PdSnSe2 (No. 31)
functional: DFT (r2SCAN)
calculated band gap including spin-orbit coupling: 0.00 eV

MnGaMoO6 (P42nm), at 600 K
functional: r2SCAN+U
median mean free path of heat carriers: 26 nm
median heat-carrier speed: 4.2 km/s
median lifetime of heat-carrying phonons: 4.7 ps

NaAlSe2 (No. 12), neutral vacant selenium site (VSe) (4-fold site), cell size N_atoms = 32
functional: hybrid DFT (HSE06)
maximum atomic displacement in the host lattice: 0.275 Å

Sr2ZnGa5 (No. 63)
functional: DFT (r2SCAN)
E_form: -0.44 eV atom⁻¹

Ti3MoPt (No. 63)
functional: DFT (r2SCAN)
ε_2^inter(0.5 eV): 53
ε_2^inter(0.75 eV): 57
ε_2^inter(1 eV): 47
ε_2^inter(1.25 eV): 43
ε_2^inter(1.5 eV): 44
ε_2^inter(2 eV): 37

(100) Mg3RhPd2 surface (No. 123), outermost layer 3 Mg, subsurface RhPd2 and, on the other side, outermost layer RhPd2, subsurface 3 Mg
functional: DFT (r2SCAN)
mean surface energy γ: 1.76 J/m2
tensile surface stress averaged over both faces and all in-plane directions: 0.7 N/m

Rb2SrI2Cl2 (I4/mmm)
functional: r2SCAN+rVV10
splitting of the top two valence bands: 0.00 eV

SrCdBi2 (No. 139), mobile electrons
functional: HSE06+SOC
thermoelectric power at 900 K and a carrier density of 1e+18 cm⁻³: -80 μV K⁻¹
thermoelectric power at 900 K and a carrier density of 1e+19 cm⁻³: -80 μV K⁻¹
thermoelectric power at 900 K and a carrier density of 1e+20 cm⁻³: -85 μV K⁻¹
thermoelectric power at 900 K and a carrier density of 1e+21 cm⁻³: -52 μV K⁻¹